r2SCAN+D3 predicts that Cs2SnP2Se6 (P21/c) has a volume of the conventional unit cell of 1459 Å³, a number of formula units Z of 4 and a volume per atom of 33.15 Å³.
SCAN0 gives NaInSeTe (R3m) a volume of the conventional unit cell (hexagonal axes, Z = 3) of 409.6 Å³ and a volume per atom of 34.13 Å³.
DFT-PBE predicts that Zr₂V₃Zn (R3̄m, No. 166) has a volume of the conventional unit cell (hexagonal axes) of 300.8 Å³ and a number of formula units Z of 3.
r2SCAN+rVV10 gives Y₃BiO₆ (P1, No. 1) a volume of the conventional unit cell (40 atoms) of 611.2 Å³.
DFT-PBEsol gives SrMgSb (I4/mmm, No. 139) a volume of the conventional unit cell (12 atoms) of 346.1 Å³.
TM gives Ge₃C (P3m1, No. 156) a volume of the conventional unit cell (4 atoms) of 67.35 Å³.
PET-MAD-S 1.6+D3(BJ) (machine-learned potential) gives MgSnF₆ (Fm3̄m, No. 225) a volume of the conventional unit cell (Z = 4) of 486.5 Å³.
PET-MAD-S 1.6 (machine-learned potential) predicts that K₄SiCN₄ (C2/m, No. 12) has a volume of the conventional unit cell (Z = 2) of 403.2 Å³.
HSE12s gives WAs₂ (P6₃/mmc, No. 194) a volume of the conventional unit cell of 112.8 Å³ and a number of atoms in the cell of 6.
PBE+D3(BJ) predicts that WMo₃Se₃S₃Te₂ (Pm, No. 6) has a volume of the conventional unit cell of 239.5 Å³ and a number of formula units Z of 1.
MACE-MPA-0 (machine-learned potential) predicts that Ni7Au (Fm-3m) has a volume of the conventional unit cell (32 atoms) of 378.3 Å³.
DFT-PBEsol predicts that TiTa₂CN₂ (P3̄m1, No. 164) has a volume of the conventional unit cell (6 atoms) of 61.83 Å³ and a volume per atom of 10.30 Å³.
MACE-MPA-0 (machine-learned potential) predicts that HfZrSi4 (Pmma) has a volume of the conventional unit cell of 197.0 Å³, a number of formula units Z of 2 and a volume per atom of 16.42 Å³.
optB86b-vdW gives SrNiSn₂Si (I4mm, No. 107) a volume of the conventional unit cell (Z = 2) of 219.9 Å³ and a volume per atom of 21.99 Å³.
r2SCAN+U predicts that calcite-type SrCO₃ has a volume of the conventional unit cell (hexagonal axes, Z = 6) of 432.3 Å³.
DFT-r2SCAN gives TiTa₂C₂ (C2/c, No. 15) a volume of the conventional unit cell (Z = 4) of 253.4 Å³.